Q: What does r2SCAN+rVV10 give for SnSe3 (space group P1)?
A: The heat of formation is -0.32 eV atom⁻¹.

Q: What does r2SCAN meta-GGA give for Pd<sub>5</sub>NiTi<sub>2</sub> (space group I4/mmm)?
A: The heat of formation is -0.59 eV atom⁻¹.

Q: What does r2SCAN+U give for YCoFeO5 (space group P21/c)?
A: The heat of formation is -2.17 eV atom⁻¹.

Task: estimate the r2SCAN meta-GGA result for Pd<sub>3</sub>RhLa<sub>4</sub> (space group Pmm2).
Answer: heat of formation -0.84 eV atom⁻¹

Task: estimate the MACE-MPA-0 (machine-learned potential) result for TiHf<sub>3</sub>Ba<sub>4</sub>O<sub>11</sub> (space group P4mm).
Answer: heat of formation -3.30 eV atom⁻¹

Task: estimate the rev-vdW-DF2 result for Al<sub>4</sub>GaN<sub>5</sub> (space group I-4) (remark: doubtful: it includes the strain energy of another functional's geometry).
Answer: heat of formation -1.38 eV atom⁻¹

Task: estimate the r2SCAN meta-GGA result for Au<sub>2</sub>Ru<sub>2</sub>Ce<sub>3</sub>Si<sub>4</sub> (space group Immm).
Answer: heat of formation -0.91 eV atom⁻¹

Q: What does vdW-DF3-opt2 give for CdAgKSe<sub>2</sub> (space group P2/c) (remark: doubtful: it includes the strain energy of another functional's geometry)?
A: The heat of formation is -0.63 eV atom⁻¹.

Q: What does r2SCAN meta-GGA give for InHfMg<sub>2</sub> (space group P4/mmm)?
A: The heat of formation is -0.13 eV atom⁻¹.

Q: What does DFT-LDA give for AgTiBr<sub>6</sub> (space group P-1) (remark: doubtful: it includes the strain energy of another functional's geometry)?
A: The heat of formation is -1.04 eV atom⁻¹.

Task: estimate the HSE06 hybrid DFT result for Al<sub>5</sub>Ag (space group Pmmm).
Answer: heat of formation 0.00 eV atom⁻¹

Q: What does r2SCAN+rVV10 give for CH3N2ORb (space group Pbca)?
A: The heat of formation is -0.74 eV atom⁻¹.